With DFT-PBE, we obtain for chalcopyrite NaPN₂ a magnetic moment per formula unit of 0.00 μB. With DFT-r2SCAN, we obtain for MAX-phase niobium gallium carbide a net moment m per formula unit of 0.00 μ_B. Calculations on triclinic Ca₆La₅InGa₁₈O₆S₃₆ in P1 with HSEsol yield a net moment of 0.00 μB/formula unit. Calculations on rhombohedral KOsGe₂ in R3̄m with r2SCAN+rVV10 yield a magnetic moment per formula unit of 0.00 μB. With DFT-r2SCAN, we obtain for MgZn2-type BaMg₂ a total magnetic moment of 0.00 μB/formula unit. With r2SCAN+rVV10, we obtain for Ba2TlSn4Bi in R-3m a magnetic moment of 0.00 μB per formula unit. Calculations on ZnInGaTe4 in I-4 with DFT-HSE06 yield a magnetic moment of 0.00 μB/formula unit. Calculations on cubic KRhO₃ in Pm3̄m with DFT-r2SCAN yield a magnetic moment per formula unit of 2.34 μB. With DFT-r2SCAN, we obtain for LaCuO3 in Pnma a net magnetic moment of 2.0 μB/formula unit. Calculations on monoclinic V₃GaO₈ in Cm with PBEsol+SOC yield a net moment m per formula unit of 2.00 μ_B. With DFT-PBE, we obtain for ThCo in Cmcm a net moment m per formula unit of 0.00 μ_B. Calculations on hexagonal Ti₃SiN₂ in P6₃/mmc with DFT-r2SCAN yield a net moment per formula unit of 0.00 μB. With DFT-r2SCAN, we obtain for monoclinic Sc₆In₃Ga in P2₁/m a magnetic moment per formula unit of 2.7 μB. With DFT-HSE06, we obtain for tetragonal NpRh₂Ge₂ in I4/mmm a magnetic moment of 4.21 μB/formula unit. With DFT-r2SCAN, we obtain for rhombohedral Hf₂CO in R3̄m a total spin moment of 0.00 μB per formula unit. Calculations on orthorhombic Hf₃Zr₃ReBi₂ in Amm2 with DFT-r2SCAN yield a total moment μ_tot of 0.00 μB per formula unit.